Computed values

| Compound | Functional | Result |
|---|---|---|
| fcc Al (100) on tetragonal WO₃ (001) | r²SCAN+rVV10 | shortest nearest-neighbor distance across the interface 1.77 Å; interface dipole potential step ΔV -1.52 eV |
| P4/nmm LaCuOS(001) on P-43m Cu3VSe4(100) | r²SCAN+rVV10 | shortest nearest-neighbor distance across the interface 2.24 Å |
| rutile RuO₂ (100) on L21 Co₂FeAl (110) | r²SCAN+rVV10 | shortest nearest-neighbor distance across the interface 1.82 Å |
| Pm-3n Nb3Ge(110) on I23 Bi12SiO20(110) | r²SCAN+rVV10 | shortest nearest-neighbor distance across the interface 1.89 Å; interface dipole potential step ΔV -0.437 eV |
| orthorhombic PtSi (101) on rhombohedral CsICl₂ (112̄0) | r²SCAN+rVV10 | shortest nearest-neighbor distance across the interface 2.21 Å; interface dipole potential step ΔV 0.81 eV |
| B2 TiTc (110) on cubic CaS (100) | r²SCAN+rVV10 | shortest nearest-neighbor distance across the interface 2.48 Å; interface dipole potential step ΔV 2.34 eV |
| hexagonal Ti₂AlC (0001) on orthorhombic YFeO₃ (110) | r²SCAN+rVV10 | shortest nearest-neighbor distance across the interface 1.94 Å |
| C2/m Sr2Ru3O10(100) on F-43m AlAs(110) | r²SCAN+rVV10 | shortest nearest-neighbor distance across the interface 1.68 Å; interface dipole potential step ΔV -0.55 eV |